Simulation summary

When triclinic Cd2Pb4O4BrCl3 (space group P1, no. 1) is calculated with r²SCAN+rVV10, the formation energy is -1.42 eV per atom. We ran PBEsol on SrSn2As2 (space group R-3m) and found that its bulk modulus is 48 GPa. When monoclinic ZrMnTe3 (space group P2_1/m, no. 11) (temperature: 600 K) is calculated with r²SCAN+rVV10, the lattice thermal conductivity (a) is 0.66 W/(m K), the lattice thermal conductivity (b) is 1.1 W/(m K) and the lattice thermal conductivity (c) is 1.1 W/(m K). When electrons in the conduction band of kotoite-type magnesium orthoborate is calculated with r²SCAN+SOC, the highest power factor over relaxation time (300 K) is 2.9 ×10¹⁰ W/(m K² s), the highest power factor over relaxation time (600 K) is 8.0 ×10¹⁰ W/(m K² s) and the highest power factor over relaxation time (900 K) is 15 ×10¹⁰ W/(m K² s). When TiNbRu2Co2 (space group Imm2) is calculated with PBEsol, the formation energy is -0.19 eV per atom. We ran r²SCAN+rVV10 on orthorhombic AlYS3 (space group Ama2, no. 40) and found that its mean Bader basin volume (Y) is 14.3 Å³, its mean Bader basin volume (Al) is 5.4 Å³ and its mean Bader basin volume (S) is 34.2 Å³. When SrNiIrGe2 (space group I-4m2) is calculated with r2SCAN, the resistivity times mean free path along worst axis is 17.9 ×10⁻¹⁶ Ω m². We ran HSE06 on substitutional scandium on the zirconium site neighboring substitutional silicon on the zirconium site (ScZr–SiZr) in monoclinic zirconium dioxide (remark: some electrons of Sc_Zr–Si_Zr(-2) may be the host's own) and found that its transition level above valence band (-1/-2) is 4.86 eV and its transition level below conduction band (-1/-2) is 0.34 eV.